DFT results

Th₂GeP₂ (space group #129) was studied in r2SCAN, where its cell volume (10 atoms) equals 247.2 Å³. Sc2WC3 (space group Immm) was studied in r2SCAN, where its unit cell volume (Z = 2) equals 137.0 Å³ and its volume per atom equals 11.42 Å³. FeVF₆ (space group #148) was studied in r2SCAN (remark: doubtful: the run may have ended in a false, metastable or unconverged electronic or spin state), where its volume of the conventional unit cell (hexagonal axes) equals 340.8 Å³ and its number of atoms in the cell equals 24. Within SOGGA, W₅NbTa₂ (space group #69) is found to have a unit cell volume of 518.0 Å³ and a number of atoms in the cell of 32.